DFT results

[HSE06, as a correction to r2SCAN+rVV10] CuAlTeSe (Cc), (010) facet, atoms: as cut: surface IP (HSE06) = 5.21 eV, surface EA (HSE06) = 2.80 eV
[HSE06, as a correction to r2SCAN+rVV10] CaMg2Mn2(CN2)5 (C2/m), (51-1) facet, against: CdTe: surface IP (HSE06) = 5.15 eV, surface EA (HSE06) = 1.29 eV
[HSE06, as a correction to r2SCAN+rVV10] LiScU2O4Cl8 (P-1), (001) facet: surface IP (HSE06) = 8.71 eV
[HSE06, as a correction to r2SCAN] Sr2ScTaSi2O10 (P-1), (110) surface, against: GaN: surface IP (HSE06) = 7.64 eV, surface EA (HSE06) = 2.08 eV